Computed values

LiGaGe₂Te₆ in Cc
functional: HSEsol
calculated direct gap Eg^dir: 1.05 eV
calculated SOC-corrected band gap: 0.86 eV
mass per unit volume: 5.03 g/cc
energy relative to the most stable decomposition products: 21 meV/atom

GaTa₃N₆ in Cmc2₁
functional: r2SCANh
calculated direct gap Eg^dir: 2.10 eV
calculated SOC-corrected band gap: 1.89 eV
mass per unit volume: 10.91 g/cc
energy relative to the most stable decomposition products: 159 meV/atom

Ba₂NpSe₂S₂ in I4/mmm
functional: hybrid DFT (HSE06)
calculated direct gap Eg^dir: 2.27 eV

delafossite CuInO₂
functional: hybrid DFT (HSE06)
calculated direct gap Eg^dir: 2.64 eV

KDyMgCl₆ in P3̄1c
functional: hybrid DFT (HSE06)
remark: 4f levels left out
calculated direct gap Eg^dir: 6.79 eV

C2ONSF in Pca21
functional: hybrid DFT (HSE06)
calculated direct gap Eg^dir: 4.70 eV

defect chalcopyrite ZnIn₂Se₄
functional: GW (G0W0@r2SCAN)
calculated direct gap Eg^dir: 2.22 eV
renormalisation factor Z at the valence-band maximum: 0.77
quasiparticle renormalization factor Z at the CBM: 0.80
calculated SOC-corrected band gap: 2.09 eV
calculated minimum vertical band gap in the presence of SOC: 2.09 eV
experiment: smallest direct gap = 1.82 eV (thiogallate, 300 K, optical), band gap = 1.82 eV (defect chalcopyrite, photoelectric)

BaSrZnP₂ in Cmc2₁
functional: hybrid DFT (HSE06)
calculated direct gap Eg^dir: 1.49 eV
calculated SOC-corrected band gap: 1.27 eV

AgNi2RuO6 in R3
functional: hybrid DFT (HSE06)
calculated direct gap Eg^dir: 1.32 eV

Tl2MgNp3O12 in C2/m
functional: hybrid DFT (HSE06)
calculated direct gap Eg^dir: 2.60 eV

Mg₃Sb₂ in R3̄c
functional: hybrid DFT (HSE06)
calculated direct gap Eg^dir: 0.38 eV
calculated SOC-corrected band gap: 0.27 eV
calculated minimum vertical band gap in the presence of SOC: 0.27 eV
experiment: Mg3Sb2 (α, P-3m1): band gap = 0.82 eV (298 K)

HgCdGeO4 in Cmcm
functional: hybrid DFT (HSE06)
calculated direct gap Eg^dir: 2.39 eV
calculated SOC-corrected band gap: 2.31 eV
calculated minimum vertical band gap in the presence of SOC: 2.40 eV

HfVO₄ in C2/m
functional: hybrid DFT (HSE06)
calculated direct gap Eg^dir: 3.09 eV
calculated SOC-corrected band gap: 3.04 eV

FeVO₃ in Pna2₁
functional: hybrid DFT (HSE06)
calculated direct gap Eg^dir: 1.92 eV

Ba₂GeTe₄ in P2₁/m
functional: hybrid DFT (HSE06)
calculated direct gap Eg^dir: 1.30 eV
mass per unit volume: 5.25 g/cc
energy relative to the most stable decomposition products: 27 meV/atom

Ra₂HfS₄ in I4/mmm
functional: hybrid DFT (HSE06)
calculated direct gap Eg^dir: 1.84 eV
calculated SOC-corrected band gap: 1.73 eV
calculated minimum vertical band gap in the presence of SOC: 1.73 eV

La3FeO6 in Cmc21
functional: hybrid DFT (HSE06)
calculated direct gap Eg^dir: 4.70 eV

Na₂BaPa₂O₇ in I4/mmm
functional: hybrid DFT (HSE06)
calculated direct gap Eg^dir: 5.12 eV
calculated SOC-corrected band gap: 4.58 eV
calculated minimum vertical band gap in the presence of SOC: 4.59 eV

Rb₃Zn₇TlSn₆Sb₁₀ in R3c
functional: hybrid DFT (HSE06)
calculated direct gap Eg^dir: 0.94 eV
mass per unit volume: 5.65 g/cc
energy relative to the most stable decomposition products: 15 meV/atom

Tl₂TiW₃O₁₂ in C2
functional: hybrid DFT (HSE06)
calculated direct gap Eg^dir: 4.27 eV
calculated SOC-corrected band gap: 4.16 eV
calculated minimum vertical band gap in the presence of SOC: 4.16 eV

K3CdIn3Br8 in R-3m
functional: hybrid DFT (HSE06)
calculated direct gap Eg^dir: 3.57 eV
calculated SOC-corrected band gap: 3.50 eV

Rb₂ZrTe₃ in P2₁/c
functional: hybrid DFT (HSE06)
calculated direct gap Eg^dir: 0.80 eV
calculated SOC-corrected band gap: 0.68 eV
calculated minimum vertical band gap in the presence of SOC: 0.68 eV

RbBiSnS₃ in P2₁/m
functional: hybrid DFT (HSE06)
calculated direct gap Eg^dir: 2.12 eV
calculated SOC-corrected band gap: 1.50 eV
calculated minimum vertical band gap in the presence of SOC: 1.70 eV

RbLi₃Ta₄O₁₂ in Im3̄
functional: hybrid DFT (HSE06)
calculated direct gap Eg^dir: 4.51 eV
calculated SOC-corrected band gap: 4.33 eV
calculated minimum vertical band gap in the presence of SOC: 4.33 eV